{"formula": "tetragonal WZnGa2", "sg": "I-4m2", "xc": "BEEF-vdW", "remark": "doubtful: differences from other cells or methods may come from unequal k-meshes, smearings or other settings", "bulk modulus [GPa]": 142}
{"formula": "UAl4", "sg": "Imma", "case": "(011) surface", "xc": "r²SCAN", "surface energy [J/m²]": 1.35}
{"formula": "monoclinic Cu3In2GaSe6", "sg": "C2", "case": "Mg_{In} defect, Wyck. 2a, frac. coords. 0 0.5 0, most defect-favoring growth limit", "xc": "r2SCAN with HSE06 band edges", "formation energy with Fermi level in mid gap [eV]": 0.24}
{"formula": "cubic MgLaCu2", "sg": "Fm-3m", "case": "+3.6% (111) biaxial strain, out-of-plane dimension fixed", "xc": "PBEsol", "lowest optical phonon at the zone centre (negative if imaginary) [cm⁻¹]": 45.41}
{"formula": "rhombohedral Ra3Re2O9", "sg": "R-3m", "xc": "r²SCAN", "site moments (Re) [μB]": 0.38}
{"formula": "Si3N4", "case": "diffusion of interstitial As, β-phase, singly positive", "xc": "RPA+ on r2SCAN's orbitals", "remark": "In this method r2SCAN's two structures are level within 0.03 eV, so they probably aren't its own minimum and saddle, and its own barrier may be higher; this method missed its lab check", "migration barrier (along [0 0 1]) [eV]": 0.01}
{"formula": "tetragonal CdSc2SiN4", "sg": "I-42m", "case": "under an applied pressure of 10 GPa", "xc": "r²SCAN", "lowest optical phonon at the zone centre (negative if imaginary) [cm⁻¹]": 146.4}
{"formula": "orthorhombic PtCuNi2Al4", "sg": "Amm2", "xc": "r²SCAN", "computed band gap [eV]": 0.00}
{"formula": "Pd5Au2Te", "sg": "I4/mmm", "case": "(100) surface, 4.1 Å film", "xc": "HSE06", "remark": "doubtful: it includes the strain energy of another functional's geometry", "surface energy [J/m²]": 1.07}
{"formula": "P63/mmc Pm(0001)/Fm-3m BaF2(111) interface", "xc": "r2SCAN+rVV10", "shortest distance across [Å]": 2.45, "interface dipole [eV]": 1.87}
{"formula": "triclinic C18H18N2", "sg": "P-1", "xc": "r2SCAN+rVV10", "shear modulus [GPa]": 4.7, "Young's modulus [GPa]": 12.6, "Poisson ratio": 0.33, "density [g/cm³]": 1.27, "hydrostatic bulk modulus [GPa]": 11.7, "universal anisotropy index": 6.6}
{"formula": "tetragonal KBi4F13", "sg": "I-4", "case": "F_{i} defect", "xc": "r2SCAN with HSE06 band edges", "zero phonon line (electron capture at charge 0) [eV]": 4.45, "relaxation energy (electron capture at charge 0) [eV]": 2.45, "mean phonon energy (electron capture at charge 0) [meV]": 34, "lower bound on the Huang Rhys factor (electron capture at charge 0)": 71.4, "classical barrier to nonradiative capture (electron capture at charge 0) [eV]": 0.41, "emission peak if radiative (electron capture at charge 0) [eV]": 2.00}
{"formula": "rhombohedral NiZrO3", "sg": "R-3", "xc": "PBEsol", "lowest optical phonon at the zone centre (negative if imaginary) [cm⁻¹]": 164.1}
{"formula": "Fm-3m LaSe(100)/Pnma PtSi(100) interface", "xc": "r2SCAN+rVV10", "work of separation [J/m²]": 2.15, "shortest distance across [Å]": 2.81, "contact potential [eV]": -2.88}
{"formula": "tetragonal Cu3Ni", "sg": "I4/mmm", "case": "with the lattice vectors of Cu3Al", "xc": "PBEsol", "net magnetic moment [μB per atom]": 0.00}
{"formula": "rhombohedral RhTe", "sg": "R-3m", "xc": "r2SCAN, for the best-conducting or the mean polarisation", "remark": "above a zero of ε1 at 1.20 eV that is too damped to count", "energy of the lowest plasmon for the best-conducting or the mean polarisation [eV]": 18.69}
{"formula": "Y3C6Te4", "sg": "P-3m1", "xc": "rev-vdW-DF2", "density [g/cm³]": 4.93, "energy above competing phases [meV/atom]": 60, "states at Fermi level [per eV per atom]": 0.15}
{"formula": "hexagonal BaIn2", "sg": "P63/mmc", "xc": "TM", "formation energy [eV per atom]": -0.50}
{"formula": "rhombohedral Li2TiOsO6", "sg": "R3", "case": "189Os Mössbauer effect", "xc": "r²SCAN", "isomer shift against a source of ¹⁸⁹Ir (Os) [mm/s]": -0.97}
{"formula": "orthorhombic CsHfON", "sg": "Pca21", "xc": "HSE06", "computed band gap [eV]": 4.34}
{"formula": "monoclinic Li2Ti6O13", "sg": "C2/m", "case": "Er_{Li} defect", "xc": "r2SCAN with HSE06 band edges", "remark": "further charges may be stable", "zero phonon line (hole capture at charge +1) [eV]": 3.94, "relaxation energy (hole capture at charge +1) [eV]": 0.75, "mean phonon energy (hole capture at charge +1) [meV]": 83, "lower bound on the Huang Rhys factor (hole capture at charge +1)": 9.1, "classical barrier to nonradiative capture (hole capture at charge +1) [eV]": 3.40, "emission peak if radiative (hole capture at charge +1) [eV]": 3.19}
{"formula": "Sr13Ca2", "sg": "P-1", "xc": "r²SCAN", "field gradient Vzz (Ca) [×10²¹ V/m²]": 0.23, "field gradient's asymmetry (Ca)": 0.51, "quadrupole coupling size (Ca) [MHz]": 0.227, "highest NQR line (Ca) [MHz]": 0.047}
{"formula": "monoclinic SnBi", "sg": "C2/m", "xc": "r2SCAN+rVV10", "plasma frequency [eV]": 8.40, "rms Fermi velocity [×10⁵ m/s]": 13.4, "resistivity times mean free path [×10⁻¹⁶ Ω m²]": 9.79, "lowest plasma frequency [eV]": 8.00, "highest plasma frequency [eV]": 8.62, "resistivity times mean free path along best axis [×10⁻¹⁶ Ω m²]": 9.00}
{"formula": "trigonal BaMnTeO6", "sg": "P312", "xc": "r2SCAN+U", "mean Bader charge (Ba) [e]": 1.71, "mean Bader charge (Mn) [e]": 2.02, "mean Bader charge (Te) [e]": 3.40, "mean Bader charge (O) [e]": -1.19}
{"formula": "monoclinic Ca7NbSi4O17F", "sg": "Pc", "case": "Al_{Si} defect, 2a (0.03, 0.43, 0.45)", "xc": "r2SCAN with HSE06 band edges", "emission width at 300 K (electron capture at charge 0) [eV]": 0.73}
{"formula": "triclinic BaAs2S4", "sg": "P1", "xc": "r2SCAN+rVV10", "density [g/cm³]": 3.84, "energy above competing phases [meV/atom]": 69, "cohesive energy [eV/atom]": 3.78}
{"formula": "ErRh2Si2", "sg": "I4/mmm", "xc": "r²SCAN", "shear modulus [GPa]": 96.2, "Young's modulus [GPa]": 243, "Poisson ratio": 0.26, "density [g/cm³]": 8.91, "hydrostatic bulk modulus [GPa]": 171, "universal anisotropy index": 0.23}
{"formula": "monoclinic Ni4IrCu3", "sg": "P2/c", "xc": "r2SCAN+SOC", "magnetic anisotropy constant [MJ/m³]": 1.91, "magnetic anisotropy energy [meV per magnetic atom]": 0.22, "magnetic anisotropy field [T]": 13, "magnetic hardness parameter": 4.05, "bound on the energy product [kJ/m³]": 29, "spin magnetisation [T]": 0.38}
{"formula": "La3GaO", "sg": "Pm-3m", "xc": "LDA", "lowest optical phonon at the zone centre (negative if imaginary) [cm⁻¹]": 80.03}
{"formula": "monoclinic Ca2Ir2InSn3", "sg": "Cm", "xc": "r²SCAN", "lattice constant a [Å]": 10.79, "lattice constant b [Å]": 4.362, "lattice constant c [Å]": 7.574}
{"formula": "Hf2FeIn", "sg": "P4/mmm", "xc": "r²SCAN", "computed band gap [eV]": 0.00}
{"formula": "rhombohedral Fe4Co3", "sg": "R-3m", "xc": "r²SCAN", "absorption of a small sphere in water (400 to 700 nm) [μm²/μm³]": 15, "absorption of a small sphere in water (700 to 1350 nm) [μm²/μm³]": 5.0}